Computed values

Compound; Symmetry; Method; Magnetic moment per formula unit [μB]
Ti2PtCu; I4/mmm; r²SCAN; 0.00